Calculated properties

According to r2SCAN+rVV10 with HSE06 band edges, the point defect v<sub>In</sub> in bismuth indium telluride BiInTe<sub>2</sub> [R3m, #160] (under the most favorable growth conditions for the defect) (remark: The perfect crystal gains by a distortion that a defect or a carrier set off in another calculation, so it is probably unstable at 0 K, and these numbers are for the undistorted form; Its formation energy is below zero at every Fermi level, so either the crystal takes up this defect in bulk, or a competing phase that would limit it isn't listed) has a formation energy with Fermi level at valence band top (charge 0) of -0.56 eV and a formation energy with Fermi level at valence band top (charge -1) of -0.56 eV.
According to r2SCAN with HSE06 band edges, the point defect O<sub>F</sub> in rhodium trifluoride [R-3c, #167] (under the most favorable growth conditions for the defect) has a formation energy with Fermi level at valence band top (charge 0) of 0.39 eV and a formation energy with Fermi level at valence band top (charge -1) of 2.97 eV.
At the r2SCAN with HSE06 band edges level, the point defect H<sub>i</sub> in magnesium zinc sulfide Mg<sub>2</sub>ZnS<sub>3</sub> [Cc, #9] (under the most favorable growth conditions for the defect) shows a formation energy with Fermi level at valence band top (charge +1) of -0.19 eV, a formation energy with Fermi level at valence band top (charge 0) of 2.84 eV and a formation energy with Fermi level at valence band top (charge -1) of 4.46 eV.
At the r2SCAN with HSE06 band edges level, interstitial As in HfAs2O7 [P21/c] (in the growth that favours it most) (remark: further charges may be stable) shows a formation energy with Fermi level at valence band top (charge +3) of -5.49 eV, a formation energy with Fermi level at valence band top (charge +2) of -3.41 eV, a formation energy with Fermi level at valence band top (charge +1) of -0.06 eV, a formation energy with Fermi level at valence band top (charge 0) of 3.85 eV, a formation energy with Fermi level at valence band top (charge -1) of 7.62 eV and a formation energy with Fermi level at valence band top (charge -2) of 12.44 eV.
According to r2SCAN with HSE06 band edges, the point defect N<sub>O</sub> in BLaO<sub>5</sub>Si stillwellite [P3<sub>1</sub>, #144] (Wyckoff 3a (0.33, 0.14, 0.31), at the chemical potential limit that most favors the defect) has a formation energy with Fermi level at valence band top (charge +1) of 2.26 eV, a formation energy with Fermi level at valence band top (charge 0) of 2.71 eV and a formation energy with Fermi level at valence band top (charge -1) of 4.69 eV.
According to r2SCAN+rVV10 with HSE06 band edges, the point defect N<sub>Te</sub> in cadmium beryllium telluride Cd<sub>3</sub>BeTe<sub>4</sub> [I-42m, #121] (under the most favorable growth conditions for the defect) has a formation energy with Fermi level at valence band top (charge +1) of 4.58 eV, a formation energy with Fermi level at valence band top (charge 0) of 4.50 eV and a formation energy with Fermi level at valence band top (charge -1) of 4.56 eV.
At the r2SCAN with HSE06 band edges level, the point defect H<sub>i</sub> in lanthanum orthoantimonate [P2<sub>1</sub>/c, #14] (under the most favorable growth conditions for the defect) (remark: further charges may be stable) shows a formation energy with Fermi level at valence band top (charge +1) of -2.40 eV and a formation energy with Fermi level at valence band top (charge -1) of 5.01 eV.
According to r2SCAN with HSE06 band edges, the point defect Cl<sub>S</sub> in β-BaCu<sub>4</sub>S<sub>3</sub> (8f (0, 0.35, 0.55), growth conditions giving the lowest defect formation energy) (remark: further charges may be stable; The perfect crystal gains by a distortion that a defect or a carrier set off in another calculation, so it is probably unstable at 0 K, and these numbers are for the undistorted form) has a formation energy with Fermi level at valence band top (charge +1) of 0.76 eV and a formation energy with Fermi level at valence band top (charge -1) of 2.98 eV.
According to r2SCAN with HSE06 band edges, the point defect Cl<sub>O</sub> in Bi<sub>14</sub>O<sub>36</sub>Se<sub>5</sub> [C2, #5] (equilibrated with the material's decomposition phases, lattice site 4c (0.23, 0.22, 0.31)) (remark: further charges may be stable) has a formation energy with Fermi level at valence band top (charge +1) of -0.09 eV and a formation energy with Fermi level at valence band top (charge -1) of 3.43 eV.
At the r2SCAN+rVV10 with HSE06 band edges level, the point defect v<sub>In</sub> in AgInP<sub>2</sub>Se<sub>6</sub> [P-31c, #163] (under the most favorable growth conditions for the defect) shows a formation energy with Fermi level at valence band top (charge -2) of 2.35 eV and a formation energy with Fermi level at valence band top (charge -3) of 3.69 eV.
At the r2SCAN with HSE06 band edges level, the point defect N<sub>P</sub> in Ca<sub>3</sub>Ge<sub>2</sub>P<sub>4</sub> [P2<sub>1</sub>/c, #14] (4e position (0.04, 0.69, 0.22), grown under conditions most conducive to this defect) shows a formation energy with Fermi level at valence band top (charge +2) of 2.37 eV, a formation energy with Fermi level at valence band top (charge 0) of 1.45 eV, a formation energy with Fermi level at valence band top (charge -1) of 3.26 eV and a formation energy with Fermi level at valence band top (charge -2) of 4.53 eV.
At the r2SCAN with HSE06 band edges level, the point defect La<sub>Sr</sub> in strontium nitride fluoride [Fd-3m, #227] (under the most favorable growth conditions for the defect) shows a formation energy with Fermi level at valence band top (charge +1) of -1.72 eV.
According to r2SCAN with HSE06 band edges, the point defect Cl<sub>O</sub> in O<sub>8</sub>P<sub>2</sub>SrZr [P-1, #2] (most favourable growth environment for this defect, position 2i, (x, y, z) = (0.31, 0.9, 0.58)) has a formation energy with Fermi level at valence band top (charge +1) of -1.31 eV, a formation energy with Fermi level at valence band top (charge 0) of 3.74 eV and a formation energy with Fermi level at valence band top (charge -1) of 7.38 eV.
At the r2SCAN+rVV10 with HSE06 band edges level, the point defect Sb<sub>i</sub> in LaSb<sub>3</sub>Te<sub>6</sub> [P2<sub>1</sub>/m, #11] (under the most favorable growth conditions for the defect) (remark: further charges may be stable) shows a formation energy with Fermi level at valence band top (charge +3) of 0.41 eV, a formation energy with Fermi level at valence band top (charge +2) of 0.74 eV and a formation energy with Fermi level at valence band top (charge +1) of 1.06 eV.
According to r2SCAN with HSE06 band edges, interstitial O in Hf3GeO8 [I-42m] (in the growth that favours it most) has a formation energy with Fermi level at valence band top (charge +2) of 1.89 eV, a formation energy with Fermi level at valence band top (charge +1) of 2.43 eV, a formation energy with Fermi level at valence band top (charge 0) of 3.36 eV, a formation energy with Fermi level at valence band top (charge -1) of 6.16 eV and a formation energy with Fermi level at valence band top (charge -2) of 8.42 eV.
At the r2SCAN with HSE06 band edges level, interstitial Ti in rhombohedral BaTiO3 [R3m] (in the growth that favours it most) (remark: further charges may be stable) shows a formation energy with Fermi level at valence band top (charge +4) of -7.71 eV and a formation energy with Fermi level at valence band top (charge +3) of -5.45 eV.
According to r2SCAN with HSE06 band edges, the point defect P<sub>Si</sub> in Cu<sub>2</sub>HgSe<sub>4</sub>Si [Pmn2<sub>1</sub>, #31] (under the most favorable growth conditions for the defect) has a formation energy with Fermi level at valence band top (charge +1) of 0.54 eV, a formation energy with Fermi level at valence band top (charge 0) of 1.57 eV and a formation energy with Fermi level at valence band top (charge -1) of 2.77 eV.
According to r2SCAN+rVV10 with HSE06 band edges, the point defect F<sub>Te</sub> in yttrium copper telluride YCuTe<sub>2</sub> [P3m1, #156] (1b site at fractional coordinates 1/3, 2/3, 0.75, optimal growth conditions for forming this defect) has a formation energy with Fermi level at valence band top (charge +1) of 1.39 eV, a formation energy with Fermi level at valence band top (charge 0) of 2.49 eV and a formation energy with Fermi level at valence band top (charge -1) of 3.80 eV.
According to r2SCAN with HSE06 band edges, the point defect v<sub>Bi</sub> in pentabismuth heptaoxide nitrate [P2<sub>1</sub>/c, #14] (Wyckoff 4e, x = 0.3, y = 0.56, z = 0.41, equilibrated with the competing phases the compound would decompose into) has a formation energy with Fermi level at valence band top (charge +3) of 0.98 eV, a formation energy with Fermi level at valence band top (charge +2) of 0.16 eV, a formation energy with Fermi level at valence band top (charge +1) of 1.12 eV, a formation energy with Fermi level at valence band top (charge 0) of 2.23 eV, a formation energy with Fermi level at valence band top (charge -1) of 3.90 eV and a formation energy with Fermi level at valence band top (charge -2) of 6.20 eV.
At the r2SCAN with HSE06 band edges level, the point defect Ba<sub>Ag</sub> in barium lanthanum silver sulfide Ba<sub>2</sub>LaAg<sub>5</sub>S<sub>6</sub> [C2/m, #12] (most favourable growth environment for this defect, position 4i, (x, y, z) = (0.36, 0, 0.04)) shows a formation energy with Fermi level at valence band top (charge +1) of -0.09 eV and a formation energy with Fermi level at valence band top (charge 0) of 2.12 eV.
At the r2SCAN+rVV10 with HSE06 band edges level, the point defect Te<sub>i</sub> in SeTe<sub>3</sub>Zn<sub>4</sub> [P-43m, #215] (under the most favorable growth conditions for the defect) shows a formation energy with Fermi level at valence band top (charge +3) of 3.03 eV, a formation energy with Fermi level at valence band top (charge +2) of 2.19 eV, a formation energy with Fermi level at valence band top (charge +1) of 2.12 eV and a formation energy with Fermi level at valence band top (charge -1) of 4.95 eV.
According to r2SCAN with HSE06 band edges, the point defect F<sub>N</sub> in α-gallium(III) nitride (under the most favorable growth conditions for the defect) (remark: further charges may be stable) has a formation energy with Fermi level at valence band top (charge +2) of -2.04 eV and a formation energy with Fermi level at valence band top (charge 0) of 3.27 eV.
According to r2SCAN with HSE06 band edges, the point defect Al<sub>Ti</sub> in titanium pyroarsenate [C2/c, #15] (under the most favorable growth conditions for the defect) (remark: further charges may be stable) has a formation energy with Fermi level at valence band top (charge -1) of 2.94 eV.
According to r2SCAN with HSE06 band edges, the point defect Tm<sub>Li</sub> in lithium tantalum niobium oxide Li<sub>2</sub>TaNbO<sub>6</sub> [R3, #146] (Wyckoff 3a (0, 0, 0), at the chemical potential limit that most favors the defect) (remark: further charges may be stable) has a formation energy with Fermi level at valence band top (charge +2) of -6.42 eV and a formation energy with Fermi level at valence band top (charge +1) of -2.13 eV.